With r²SCAN + SOC, we obtain for conduction-band electrons in triclinic C$_2$H$_8$Li$_2$N$_{10}$O$_3$ (No. 2) (remark: The electrons are so heavy that they may hop rather than move in bands, which the calculation assumes) a Seebeck coefficient at 600 K (doping 1e+18 per cm³) of -718 μV/K, a Seebeck coefficient at 600 K (doping 1e+19 per cm³) of -520 μV/K, a Seebeck coefficient at 600 K (doping 1e+20 per cm³) of -320 μV/K and a Seebeck coefficient at 600 K (doping 1e+21 per cm³) of -112 μV/K.
With r²SCAN + SOC, we obtain for hole-type charge carriers in monoclinic AgHgSbSe$_2$ (No. 11) (remark: The undoped crystal's own electrons and holes change the coefficient by 10 μV/K or more up to 10¹⁸ per cm³ at 300 K, up to 10¹⁹ at 600 K and up to 10²⁰ at 900 K, and the second set's often at heavier doping and lower temperature too. Those values, of which some even have their sign reversed, hang on the gap, and on giving electrons and holes the same relaxation time. r2SCAN usually makes a gap too narrow. HSE06 gives these bands a gap of 0.33 eV) a Seebeck coefficient at 600 K (doping 1e+19 per cm³) of 124 μV/K, a Seebeck coefficient at 600 K (doping 1e+20 per cm³) of 186 μV/K and a Seebeck coefficient at 600 K (doping 1e+21 per cm³) of 93 μV/K.